First-principles data

When Fe2Pd5 [C2/c] is calculated with DFT-r2SCAN, the magnetic moment is 8.28 μB per formula unit.
We ran DFT-r2SCAN on LaNiSb [P6_3/mmc] and found that its magnetic moment is 0.00 μB per formula unit.
We ran optB88-vdW on SnSb4Se4 [P-3m1] and found that its magnetic moment is 0.00 μB per formula unit.
We ran r2SCAN+U on NaCoZr2F11 [C2/m] and found that its magnetic moment is 0.00 μB per formula unit.
We ran DFT-r2SCAN on Y4Zn3Ga [R-3m] and found that its magnetic moment is 0.00 μB per formula unit.
When Na2CoSe2 [Ibam] is calculated with DFT-r2SCAN, the magnetic moment is 0.00 μB per formula unit.
We ran r2SCANh on Ba2ZnWO6 [Fm-3m] and found that its magnetic moment is 0.00 μB per formula unit.
When Ca3InFeO6 [R-3c] is calculated with PBE+U, the magnetic moment is 0.00 μB per formula unit.